Bi₂InNaFr₂ [Ibam, orthorhombic] was studied in r2SCAN+rVV10, where its electric field gradient V_zz at In equals 2.08 ×10²¹ V/m², its In-site field-gradient asymmetry parameter equals 0.04, its magnitude of e²qQ/h at the In site equals 38.8 MHz, its max. NQR freq. (In) equals 6.47 MHz, its electric field gradient V_zz at Bi equals -50.1 ×10²¹ V/m² and its Bi-site field-gradient asymmetry parameter equals 0.00.
The Si vacancy in In₂Ca₃Si₃O₁₂ [Ia3̄d, cubic] (at the defect's most favorable μ limit) was studied in r2SCAN with HSE06 band edges (remark: further charges may be stable), where its formation energy (E_F = E_g/2) equals 6.31 eV.